{"compound": "NaLuW2O8", "space_group": "P2", "method": "DFT (r2SCAN)", "density [g/cm³]": 7.73, "energy above competing phases [meV/atom]": 10, "cohesive energy [eV/atom]": 6.38}